DFT results

| crystal | symmetry | case | theory | remark | result |
|---|---|---|---|---|---|
| Ba6TeSe2S3 | C2/m | electrons | r²SCAN with spin–orbit coupling | - | Seebeck coefficient at 300 K (doping 1e+18 per cm³) -499 μV/K; Seebeck coefficient at 300 K (doping 1e+19 per cm³) -303 μV/K; Seebeck coefficient at 300 K (doping 1e+20 per cm³) -128 μV/K; Seebeck coefficient at 300 K (doping 1e+21 per cm³) -31 μV/K |
| rhombohedral NaAsF6 | R-3 | CB electrons | HSE06 with spin–orbit coupling | - | Seebeck coefficient at 300 K (doping 1e+18 per cm³) -476 μV/K; Seebeck coefficient at 300 K (doping 1e+19 per cm³) -281 μV/K; Seebeck coefficient at 300 K (doping 1e+20 per cm³) -111 μV/K; Seebeck coefficient at 300 K (doping 1e+21 per cm³) -27 μV/K |
| BiGeF5 | P1 | electrons | r²SCAN with spin–orbit coupling | - | Seebeck coefficient at 300 K (doping 1e+18 per cm³) -621 μV/K; Seebeck coefficient at 300 K (doping 1e+19 per cm³) -424 μV/K; Seebeck coefficient at 300 K (doping 1e+20 per cm³) -235 μV/K; Seebeck coefficient at 300 K (doping 1e+21 per cm³) -77 μV/K |
| monoclinic BiCdO2Cl | P21/m | CB electrons | HSE06 with spin–orbit coupling | - | Seebeck coefficient at 300 K (doping 1e+18 per cm³) -485 μV/K; Seebeck coefficient at 300 K (doping 1e+19 per cm³) -293 μV/K; Seebeck coefficient at 300 K (doping 1e+20 per cm³) -137 μV/K; Seebeck coefficient at 300 K (doping 1e+21 per cm³) -49 μV/K |
| monoclinic K3VO(CO3)(O2)2 | Cm | p-type conduction | r²SCAN with spin–orbit coupling | The holes are so heavy that they may hop rather than move in bands, which the calculation assumes | Seebeck coefficient at 300 K (doping 1e+18 per cm³) 786 μV/K; Seebeck coefficient at 300 K (doping 1e+19 per cm³) 587 μV/K; Seebeck coefficient at 300 K (doping 1e+20 per cm³) 388 μV/K; Seebeck coefficient at 300 K (doping 1e+21 per cm³) 184 μV/K |
| hexagonal Rb2Si4O9 | P63/m | p-type conduction | HSE06 with spin–orbit coupling | - | Seebeck coefficient at 300 K (doping 1e+18 per cm³) 696 μV/K; Seebeck coefficient at 300 K (doping 1e+19 per cm³) 498 μV/K; Seebeck coefficient at 300 K (doping 1e+20 per cm³) 301 μV/K; Seebeck coefficient at 300 K (doping 1e+21 per cm³) 120 μV/K |
| tetragonal Ta2FePtSn2 | I-42d | p-type conduction | r²SCAN with spin–orbit coupling | The undoped crystal's own electrons and holes change the coefficient by 10 μV/K or more up to 10¹⁹ per cm³ at 900 K, and the second set's often at heavier doping and lower temperature too. Those values hang on the gap, and on giving electrons and holes the same relaxation time. HSE06 gives these bands a gap of 1.33 eV | Seebeck coefficient at 300 K (doping 1e+18 per cm³) 672 μV/K; Seebeck coefficient at 300 K (doping 1e+19 per cm³) 474 μV/K; Seebeck coefficient at 300 K (doping 1e+20 per cm³) 279 μV/K; Seebeck coefficient at 300 K (doping 1e+21 per cm³) 105 μV/K |
| quartz-type BAsO4 | P3121 | CB electrons | r²SCAN with spin–orbit coupling | - | Seebeck coefficient at 300 K (doping 1e+18 per cm³) -431 μV/K; Seebeck coefficient at 300 K (doping 1e+19 per cm³) -238 μV/K; Seebeck coefficient at 300 K (doping 1e+20 per cm³) -84 μV/K |
| hexagonal LuGaO3 | P63/mmc | CB electrons | HSE06 with spin–orbit coupling | - | Seebeck coefficient at 300 K (doping 1e+18 per cm³) -355 μV/K; Seebeck coefficient at 300 K (doping 1e+19 per cm³) -169 μV/K; Seebeck coefficient at 300 K (doping 1e+20 per cm³) -50 μV/K |
| monoclinic ScSe2 | C2/m | p-type conduction | HSE06 with spin–orbit coupling | - | Seebeck coefficient at 300 K (doping 1e+18 per cm³) 595 μV/K; Seebeck coefficient at 300 K (doping 1e+19 per cm³) 397 μV/K; Seebeck coefficient at 300 K (doping 1e+20 per cm³) 206 μV/K; Seebeck coefficient at 300 K (doping 1e+21 per cm³) 79 μV/K |
| Mo2SeS3 | P3m1 | electrons | HSE06 with spin–orbit coupling | - | Seebeck coefficient at 300 K (doping 1e+18 per cm³) -525 μV/K; Seebeck coefficient at 300 K (doping 1e+19 per cm³) -327 μV/K; Seebeck coefficient at 300 K (doping 1e+20 per cm³) -136 μV/K; Seebeck coefficient at 300 K (doping 1e+21 per cm³) -51 μV/K |
| ZnGa4As4S | R3m | electrons | r²SCAN with spin–orbit coupling | - | Seebeck coefficient at 300 K (doping 1e+18 per cm³) -175 μV/K; Seebeck coefficient at 300 K (doping 1e+19 per cm³) -59 μV/K; Seebeck coefficient at 300 K (doping 1e+20 per cm³) -55 μV/K |
| cubic Mg4P6N12Se | I-43m | p-type conduction | HSE06 with spin–orbit coupling | - | Seebeck coefficient at 300 K (doping 1e+18 per cm³) 668 μV/K; Seebeck coefficient at 300 K (doping 1e+19 per cm³) 471 μV/K; Seebeck coefficient at 300 K (doping 1e+20 per cm³) 280 μV/K; Seebeck coefficient at 300 K (doping 1e+21 per cm³) 126 μV/K |
| rhombohedral HfSe2 | R-3m | CB electrons | HSE06 with spin–orbit coupling | - | Seebeck coefficient at 300 K (doping 1e+18 per cm³) -528 μV/K; Seebeck coefficient at 300 K (doping 1e+19 per cm³) -331 μV/K; Seebeck coefficient at 300 K (doping 1e+20 per cm³) -150 μV/K; Seebeck coefficient at 300 K (doping 1e+21 per cm³) -41 μV/K |
| cubic CoAsS | P213 | p-type conduction | HSE06 with spin–orbit coupling | - | Seebeck coefficient at 300 K (doping 1e+18 per cm³) 552 μV/K; Seebeck coefficient at 300 K (doping 1e+19 per cm³) 356 μV/K; Seebeck coefficient at 300 K (doping 1e+20 per cm³) 181 μV/K; Seebeck coefficient at 300 K (doping 1e+21 per cm³) 66 μV/K |
| monoclinic SrSn3Se4 | Pm | p-type conduction | HSE06 with spin–orbit coupling | - | Seebeck coefficient at 300 K (doping 1e+18 per cm³) 374 μV/K; Seebeck coefficient at 300 K (doping 1e+19 per cm³) 187 μV/K; Seebeck coefficient at 300 K (doping 1e+20 per cm³) 49 μV/K |